First-principles data

Within SCAN, LiRh3O6 (space group C2/m) is found to have a volume of the conventional unit cell (20 atoms) of 226.4 Å³.

Within PBE, the Lu-La-Sn compound LuLaSn6 (space group #123) is found to have a conventional cell volume (8 atoms) of 214.6 Å³ and a volume per atom of 26.83 Å³.

Within PBEsol, TaVS5 (tantalum vanadium sulfide) (space group #107) is found to have a volume of the unit cell of 432.7 Å³, a number of atoms in the cell of 14 and a volume per atom of 30.91 Å³.

Within r2SCAN+rVV10, ScInAlN3 (space group P3m1) is found to have a volume of the conventional unit cell (Z = 1) of 64.51 Å³.